Simulation summary

CaPbMgCl₆ [P6̄] was studied in r2SCAN+rVV10, where its volume of the unit cell equals 195.2 Å³ and its number of formula units Z equals 1.
Al₂B₃N₅ [Imm2] was studied in PET-OMAD-S+D3(BJ) (machine-learned potential), where its unit-cell volume equals 149.1 Å³ and its number of formula units Z equals 2.
BaPtO₃ [Cmcm] was studied in optB88-vdW, where its conventional cell volume (Z = 4) equals 282.4 Å³.
Within hybrid DFT (HSE06), Rb₂MnBr₄ [I4/mmm] (remark: not the ground state) is found to have a cell volume (Z = 2) of 496.9 Å³.
Mn₂Fe₂HfZrSi₄ [C222] was studied in DFT (r2SCAN), where its cell volume (20 atoms) equals 285.6 Å³.
Within DFT (r2SCAN), TaVB₄ [P6/mmm] is found to have a unit cell volume (Z = 1) of 50.94 Å³.
Within DFT (PBEsol), Ag₂Bi₂SeS₃ [R3̄m] is found to have a cell volume V (hexagonal axes) of 1053 Å³ and a number of formula units Z of 6.
ScZr₄TiSi₄ [P4/m] was studied in DFT (PBEsol), where its volume of the conventional unit cell (Z = 1) equals 177.6 Å³.
RbNa₂AsO₄ [I4̄2m] was studied in DFT (r2SCAN), where its conventional cell volume (16 atoms) equals 249.6 Å³ and its volume per atom equals 15.60 Å³.
Within DFT (LDA), CaHfF6 [Fm-3m] (remark: doubtful: the cell's symmetry or starting geometry may have kept it from a lower structure) is found to have a cell volume V (32 atoms) of 581.8 Å³ and a volume per atom of 18.18 Å³.
Within HSE03, SrTi2N3 [Immm] is found to have a conventional cell volume (12 atoms) of 148.5 Å³ and a volume per atom of 12.37 Å³.
Within hybrid DFT (HSE06), Au₂AgZn [P4/mmm] is found to have a volume of the conventional unit cell (4 atoms) of 66.90 Å³.
YAlO₃ [Imma] was studied in SevenNet-0 (machine-learned potential), where its cell volume equals 208.8 Å³, its number of atoms in the cell equals 20 and its volume per atom equals 10.44 Å³.
AlSb [I-4m2] was studied in PET-OMAD-S (machine-learned potential), where its unit cell volume equals 90.57 Å³ and its number of atoms in the cell equals 4.
AuIn₃ [I4/mmm] was studied in SevenNet-l3i5 (machine-learned potential), where its unit cell volume (Z = 2) equals 195.7 Å³ and its volume per atom equals 24.46 Å³.
Li2NiMn2AlO8 [C2/m] was studied in r2SCAN+U, where its unit cell volume (Z = 2) equals 263.8 Å³ and its volume per atom equals 9.420 Å³.